| Formula | Space group | System | experiment | Method | Remark | Result |
|---|---|---|---|---|---|---|
| Rb2MgH4 | I4/mmm | on the lattice of Cs2MgH4 | - | r2SCAN meta-GGA | - | wavenumber of the lowest-lying optical phonon at the Brillouin zone centre (negative if imaginary) 69.06 cm⁻¹; mean high-frequency relative permittivity 2.930; orientationally averaged refractive index in the long-wavelength limit 1.712; signed birefringence (nε − nω) -0.053 |
| B1 zinc oxide | - | applied [110]–[001] shear of +3.6% | unstrained ZnO (phase not stated): band gap = 3.44 eV (2 K) | HSE06 hybrid DFT | - | theoretical band gap 2.61 eV |
| GaAg9Mg2 | P4/mmm | - | - | r2SCAN meta-GGA | - | C_abs/V of a small sphere in water (400–700 nm) 27 μm²/μm³; C_abs/V of a small sphere in water (700–1350 nm) 0.93 μm²/μm³ |
| MoBi14O24(112) | P1 | BiO termination above Bi2O2 and Bi2O4, from the bulk band edges | - | r2SCAN meta-GGA | - | surface electron affinity 2.30 eV |
| magnesium metasilicate (MgSiO3) | R32 | - | MgSiO3 (enstatite, Pbca): formation enthalpy = -1548.9 kJ/mol (298 K) | BLYP | doubtful: it includes the strain energy of another functional's geometry | formation energy -2.62 eV atom⁻¹ |
| VTaSi4 | P2 | - | - | r2SCAN meta-GGA | - | density of states at the Fermi energy 0.41 per eV per atom |
| Au4NbMg3 | P4/mmm | - | - | HSE06 hybrid DFT | - | formation energy -0.43 eV atom⁻¹ |
| Ta9Co2S6 | P-62m | neutral V_{Ta}, 6k site at (0.2, 0.74, 0.5), Ta-rich conditions | - | r2SCAN meta-GGA | - | unrelaxed defect formation energy 3.02 eV; change in net magnetic moment 0.0 Bohr magnetons |